HSE run on Ag2 Cd1 Ge1 S3 Se1 (No. 8) finished: volume of the conventional unit cell = 384.6 Å³, number of atoms in the cell = 16
GGA-PBE run on CsCl-type IrGa (Pm-3m) finished: volume of the conventional unit cell (Z = 1) = 28.62 Å³
r²SCAN run on Sc2PdAuAg2 (Amm2) finished: unit cell volume (Z = 2) = 216.3 Å³
r²SCAN+D3(BJ) run on cinnabar (mercury sulfide) (No. 154) finished: volume of the conventional unit cell = 144.9 Å³, number of atoms in the cell = 6
r²SCAN run on F1 Gd1 Mo1 O4 (No. 14) finished: volume of the unit cell (28 atoms) = 404.9 Å³
r²SCAN run on Ca4 Cd1 Ni4 (No. 12) finished: volume of the conventional unit cell (Z = 2) = 378.3 Å³
r²SCAN run on Ta3VPt4Al4 (P-43m) finished: cell volume = 215.3 Å³, number of atoms in the cell = 12
r²SCAN+D3(BJ) run on In1 Sb1 Se2 Te1 (No. 8) finished: unit cell volume (Z = 2) = 280.8 Å³
r²SCAN run on B1 Cu1 S2 (No. 111) finished: cell volume (8 atoms) = 146.6 Å³
r²SCAN run on Al1 Ga1 N1 P1 (No. 156) finished: cell volume (Z = 2) = 122.3 Å³
GGA-PBEsol run on Al1 Nb1 (No. 8) finished: volume of the unit cell (12 atoms) = 197.6 Å³
GGA-PBEsol run on Lu1 N1 Ni1 Si1 (No. 129) finished: unit cell volume (Z = 2) = 102.0 Å³, volume per atom = 12.75 Å³